First-principles data

SevenNet-l3i5 (machine-learned potential) predicts that LaRh3In4 (Im-3m) has a cell volume V (Z = 2) of 322.7 Å³.
PET-OMat-S (machine-learned potential) gives NbMoCo6 (P-6m2) a cell volume V (Z = 1) of 94.05 Å³.
Tersoff (force field) gives Ge4Si (C2/m) a cell volume V (20 atoms) of 441.5 Å³ and a volume per atom of 22.07 Å³.
r2SCAN+rVV10 gives BeCO3 (Ama2) a cell volume V (20 atoms) of 204.6 Å³.
DFT (r2SCAN) predicts that Ag2Zn3Al3 (R32) has a cell volume V (hexagonal axes, 24 atoms) of 378.7 Å³.
DFT (PBEsol) predicts that ordered PbS0.5Te0.5 (R-3m) has a cell volume V (hexagonal axes) of 351.6 Å³ and a number of atoms in the cell of 12.
DFT (r2SCAN) predicts that RuAl5 (Pmmm) has a cell volume V of 89.17 Å³ and a number of atoms in the cell of 6.
DFT (r2SCAN) predicts that ordered Sn0.5Si0.5Sb0.25P0.25As0.5 (C2) has a cell volume V (16 atoms) of 401.5 Å³ and a volume per atom of 25.09 Å³.
DFT (PBEsol) gives CsCl-type InPd a cell volume V (2 atoms) of 34.29 Å³.
r2SCAN+U+rVV10 predicts that MgGeTeO6 (P321) has a cell volume V (27 atoms) of 280.0 Å³.
DFT (r2SCAN) predicts that Sc2NiP (Amm2) has a cell volume V (Z = 2) of 133.6 Å³.
DFT (PBEsol) predicts that Y2ScAlO6 (P4/mmm) has a cell volume V (10 atoms) of 112.0 Å³.
r2SCAN+D3(BJ) gives Pt3SO5 (R3) a cell volume V (hexagonal axes) of 347.1 Å³ and a number of formula units Z of 3.
DFT (PBEsol) predicts that HfMoN2 (P-6m2) has a cell volume V (Z = 1) of 42.19 Å³ and a volume per atom of 10.55 Å³.
DFT (PBEsol) predicts that ZrSi3O8 (Fmm2) has a cell volume V (48 atoms) of 990.0 Å³.
PET-MAD-S 1.6 (machine-learned potential) gives Nb5VSn2 (P-4m2) a cell volume V (Z = 1) of 145.1 Å³ and a volume per atom of 18.14 Å³.
r2SCAN+rVV10 gives CeNH (P4/nmm) a cell volume V (Z = 2) of 85.02 Å³.
DFT (r2SCAN) gives ordered Cd0.6Hg0.4S0.4Te0.6 (Cm) a cell volume V (20 atoms) of 623.6 Å³ and a volume per atom of 31.18 Å³.
SCAN predicts that Sc2Zn2Sn (C2/m) has a cell volume V (10 atoms) of 189.8 Å³.
PET-MAD-S 1.6 (machine-learned potential) predicts that zinc-blende ZnS (F-43m) has a cell volume V of 156.7 Å³ and a number of atoms in the cell of 8.
SevenNet-l3i5 (machine-learned potential) gives SrLa2ZnO5 (I4/mcm) a cell volume V of 545.3 Å³, a number of atoms in the cell of 36 and a volume per atom of 15.15 Å³.
MACE-MPA-0 (machine-learned potential) gives Ti8Ni (I4/mmm) a cell volume V of 288.6 Å³ and a number of atoms in the cell of 18.
PET-OMat-S (machine-learned potential) predicts that Mn2Fe9Co (P-6m2) has a cell volume V of 122.9 Å³ and a number of atoms in the cell of 12.
DFT (PBEsol) gives cubic perovskite BaPbO3 a cell volume V (Z = 1) of 79.18 Å³.